Computed values

| Crystal | Space group | Case | Method | κL in the highest-conductivity direction (BTE, PBEsol, 300 K) [W/m-K] | PBEsol-BTE mean phonon thermal conductivity at 300 K neglecting phonon-isotope scattering [W/m-K] | Four-phonon scattering fraction for heat-carrying phonons at 300 K (BTE, PBEsol) [%] | Thermal-conductivity-weighted median phonon mean free path Λ50 at 300 K (Boltzmann transport, PBEsol) [nm] | Phonon thermal conductivity in the a direction at 300 K from the BTE with PBEsol force constants [W/m-K] | b-axis lattice thermal conductivity κ_lat at 300 K (PBEsol, phonon BTE) [W/m-K] |
|---|---|---|---|---|---|---|---|---|---|
| orthorhombic SnBaS3 | Pnma, no. 62 | temperature: 300 | PBEsol | 3.47 | 2.45 | 5.0 | 26.4 | 1.86 | 3.47 |